DFT results

Compound	Symmetry	System	Method	Remark	Result
Fe4Ga3	I4/mmm	in the Fe4Al3 lattice	r2SCAN	-	density of states within about 0.2 eV of the Fermi level 0.475 states/eV per atom; spin polarisation near the Fermi level -32.15 %; largest spin moment on one atom 2.690 μB
Sc4Bi3Se	Cmmm	-	mBEEF	-	density of states within about 0.2 eV of the Fermi level 0.358 states/eV per atom
Ru2PtNiAl4	P4mm	on the lattice of Ru2CoNiAl4	PBEsol	-	density of states within about 0.2 eV of the Fermi level 0.385 states/eV per atom; shear modulus (Hill average) 117.1 GPa; Young's modulus (Hill average) 304.5 GPa; elastic constant C11 367.2 GPa; elastic constant C12 210.0 GPa; elastic constant C13 183.5 GPa
IrNi	I41/amd	(100) surface, 5.4 Å film	PBEsol	-	density of states within about 0.2 eV of the Fermi level 1.676 states/eV per atom
S4Te2Zr3	P-3m1	(0001) plane strained biaxially by +0.5%	r2SCAN+rVV10	-	density of states within about 0.2 eV of the Fermi level 0.196 states/eV per atom; energy relative to the unstrained cell 0.557 meV/atom; mean in-plane stress, positive in tension 0.648 GPa
Pt4Si5V	P3m1	(0001) plane strained biaxially by +0.8%	SCAN+rVV10	-	density of states within about 0.2 eV of the Fermi level 0.317 states/eV per atom; energy relative to the unstrained cell 1.970 meV/atom; mean in-plane stress, positive in tension 2.729 GPa
Mg2Se4SnZn	Pmm2	-	WC	-	density of states within about 0.2 eV of the Fermi level 0.114 states/eV per atom
Pt4Rh (110) surface	I4/m	film 8.7 angstroms in thickness	r2SCAN	-	density of states within about 0.2 eV of the Fermi level 1.611 states/eV per atom
MoTe6V2	C2/m	ε_[100] = +0.75%, uniaxial	HSE06+D3(BJ)	-	density of states within about 0.2 eV of the Fermi level 0.231 states/eV per atom
HfN2Zr	P-6m2	-	PBEsol+SOC	-	density of states within about 0.2 eV of the Fermi level 0.270 states/eV per atom
Nb3V	Fm-3m	-	TPSS	-	density of states within about 0.2 eV of the Fermi level 1.567 states/eV per atom; mean Fermi velocity 4.443 10⁵ m/s
V2P	I4/mcm	-	rev-vdW-DF2	-	density of states within about 0.2 eV of the Fermi level 1.005 states/eV per atom
CuSnZr	P-6m2	-	HSE06	-	density of states within about 0.2 eV of the Fermi level 0.345 states/eV per atom
Al3Co3W2	P4mm	-	r2SCAN	-	density of states within about 0.2 eV of the Fermi level 0.751 states/eV per atom
GaMgNi2	P6_3/mmc	-	HSE06	-	density of states within about 0.2 eV of the Fermi level 0.357 states/eV per atom
Ca2N2Sn	C2/m	in the Ca2FeN2 lattice	MS0	doubtful: the average over energy may be far from the value at the Fermi level itself, and can even change the other way	density of states within about 0.2 eV of the Fermi level 0.093 states/eV per atom
LaZr3	P4/mmm	-	r2SCAN+SOC	-	density of states within about 0.2 eV of the Fermi level 1.346 states/eV per atom; mean Fermi velocity 3.362 10⁵ m/s
NRhZr3	Cmcm	-	MGGAC	-	density of states within about 0.2 eV of the Fermi level 0.522 states/eV per atom
CoFeNi2Pt2	P-6m2	at a pressure of 6 GPa	MS-PBEl	-	density of states within about 0.2 eV of the Fermi level 0.705 states/eV per atom; spin polarisation near the Fermi level -59.31 %; largest spin moment on one atom 3.071 μB
Al5Pd6 (001) surface	Immm	film 6.4 angstroms in thickness	v2-sregTM	doubtful	density of states within about 0.2 eV of the Fermi level 0.411 states/eV per atom
Al2CuGaLa	I4mm	under biaxial strain of +3% in the (001) plane, other dimensions fixed	r2SCAN	-	density of states within about 0.2 eV of the Fermi level 0.291 states/eV per atom; energy relative to the unstrained cell 19.72 meV/atom; mean in-plane stress, positive in tension 5.123 GPa
Au2Ag3Zn6	-	(001) film, about 10 Å thick (on the ordered crystal's own axes)	PBEsol	doubtful	density of states within about 0.2 eV of the Fermi level 0.305 states/eV per atom
CNSi2Zr4	P-3m1	-	HSE06	-	density of states within about 0.2 eV of the Fermi level 0.303 states/eV per atom
Mg6NZn2	Fm-3m	-	rev-vdW-DF2	-	density of states within about 0.2 eV of the Fermi level 0.332 states/eV per atom
CrPPd (10-10) surface	P-62m	film 5.5 angstroms in thickness	HSE06	-	density of states within about 0.2 eV of the Fermi level 0.268 states/eV per atom; spin polarisation near the Fermi level 40.71 %; largest spin moment on one atom 3.635 μB
GdCuSi	P63/mmc	-	LDA+U+SOC	-	density of states within about 0.2 eV of the Fermi level 0.395 states/eV per atom; largest spin moment on one atom 6.877 μB; largest orbital moment on one atom, in size 0.008 μB
PdV3	Pm-3n	in the V3Ni lattice	BEEF-vdW	-	density of states within about 0.2 eV of the Fermi level 1.579 states/eV per atom
CGe3	Imm2	-	MS0	-	density of states within about 0.2 eV of the Fermi level 0.055 states/eV per atom
GePbC	I41md	-	HSE06	-	density of states within about 0.2 eV of the Fermi level 0.409 states/eV per atom
Al2Fe3	Fdd2	-	r2SCAN	-	density of states within about 0.2 eV of the Fermi level 0.522 states/eV per atom; spin polarisation near the Fermi level -51.74 %; largest spin moment on one atom 2.486 μB
Al3Co4Ge	Pmmm	ε_[001] = -2%, uniaxial	WC	-	density of states within about 0.2 eV of the Fermi level 0.569 states/eV per atom; largest spin moment on one atom 0.000 μB; energy relative to the unstrained cell 0.790 meV/atom; uniaxial stress, positive in tension -0.103 GPa
BaCuO2	P3121	(10-10) surface, 16.3 Å film	r2SCAN+rVV10	-	density of states within about 0.2 eV of the Fermi level 0.467 states/eV per atom